compound, space group, case, theory, remark, result
Al₂Ge₂O₇, "C2/c, no. 15", native germanium interstitial, DD-RSH-CAM, further charges may be stable, charge-state transition level (2+/4+) referenced to the VBM 3.03 eV; charge-state transition level (2+/4+) under the CBM 4.92 eV; charge-state transition level (0/2+) referenced to the VBM 5.33 eV; charge-state transition level (0/2+) under the CBM 2.61 eV
In₄SnTe₄, "I4̄, no. 82", -, r2SCAN+rVV10, -, ΔHf -0.36 eV per atom
Ca2ScSbO6, C2/m, -, r²SCAN, -, largest ωLO among the polar modes 784 1/cm
Ba2Pd2Cu, Immm, -, r²SCAN, -, average volume per atom 25.5 A^3/atom
Sr2PO3N, Pnma, "Cl on O's site, site 8d at 0.23 0.53 0.33", r2SCAN with HSE06 band edges, further charges may be stable, charge-state transition level (-/+) referenced to the VBM 3.26 eV; charge-state transition level (-/+) under the CBM 1.99 eV
Hf₂Ni₉Ta, "P4/mmm, no. 123", -, r²SCAN, -, imaginary part of the interband dielectric function at 3 eV 27; imaginary part of the interband dielectric function at 5 eV 8.1
AlB₂GaN₄, "R3m, no. 160", under 20 GPa, HSE06+BSE, -, binding energy Eb of the lowest-energy direct exciton 0.491 eV; EX (lowest bright state) 4.654 eV; refractive index at λ = 589 nm from the Bethe–Salpeter equation 2.194
GaInO₃ II, -, "oxygen-site fluorine, Wyckoff 4f, x = 1/3, y = 2/3, z = 0.09, chemical potentials most favourable to this defect", r2SCAN with HSE06 band edges, -, E_form at the VBM (q = +1) -2.97 eV; E_form at the VBM (q = 0) 0.29 eV
GdInO₃(112̄0) [P6₃cm] on a MoTe₂(0001) [P6₃/mmc] substrate, -, -, r2SCAN+rVV10 with HSE06 band edges, 4f levels left out, valence band offset (GdInO₃ relative to MoTe₂) -1.30 eV; conduction band offset (GdInO₃ relative to MoTe₂) 1.03 eV
YCd2AsSe2, R3m, -, r2SCAN+rVV10, -, magnetization M 0.00 μB/atom
Ba₃C₃N₃Rh, "P6₃/m, no. 176", -, r²SCAN, -, linear thermal expansion coefficient αa at 300 K 7.1 10⁻⁶/K; coefficient of linear thermal expansion (CLTE) parallel to b at 300 K 7.1 10⁻⁶/K; lattice thermal expansion coefficient (1/c)(dc/dT) at 300 K 18.4 10⁻⁶/K
HfSe₆Ta₂, "C2/m, no. 12", -, r2SCAN+rVV10, -, modulus of the tantalum nuclear quadrupole coupling e²Qq/h 1175 MHz; max. NQR freq. (Ta) 248 MHz